Computed values

| Formula | Symmetry | Method | Result |
|---|---|---|---|
| tetragonal AgCu<sub>2</sub>AlTe<sub>4</sub> | I-42m | MACE-MPA-0 (machine-learned potential) | unit-cell volume (16 atoms) 457.1 Å³ |
| cubic RuCu<sub>2</sub> | Fm-3m | GGA-PBE | unit-cell volume 189.8 Å³; number of atoms in the cell 12 |